Calculated properties

Formula, Symmetry, Functional, Result
MgZn3S4, Cm, GGA-PBE, conventional cell volume (16 atoms) 334.9 Å³
Cd4Mg4Se3Te5, Pm, GGA-PBEsol, conventional cell volume 498.7 Å³; number of formula units Z 1; volume per atom 31.17 Å³
Al4C3, C2/m, r²SCAN, cell volume V 160.0 Å³; number of formula units Z 2; volume per atom 11.43 Å³
KLi2TaS4, I-42m, r2SCAN+rVV10, cell volume V 372.2 Å³; number of atoms in the cell 16; volume per atom 23.26 Å³
Ca2PdAg3, Cm, r²SCAN, cell volume 266.5 Å³; number of formula units Z 2
MoPt2-type VPt2, Immm, GGA-PBE, unit cell volume (Z = 2) 88.29 Å³
CuMg2GaTe4, I-42m, r2SCAN+rVV10, unit cell volume 481.1 Å³; number of atoms in the cell 16
VWCl6, P-31m, r2SCAN+U+rVV10, unit-cell volume (Z = 4) 788.2 Å³
Ga3BN2P2, P-4m2, LDA, cell volume (8 atoms) 104.4 Å³
BaSrPBr, R3m, PBEsol+D3(BJ), unit-cell volume (hexagonal axes) 379.4 Å³; number of formula units Z 3; volume per atom 31.62 Å³
B2 ScRu, Pm-3m, GGA-PBE, unit cell volume (Z = 1) 33.22 Å³; volume per atom 16.61 Å³
HfBr3, P6_3/mcm, r2SCAN+rVV10, cell volume V (8 atoms) 238.6 Å³; volume per atom 29.83 Å³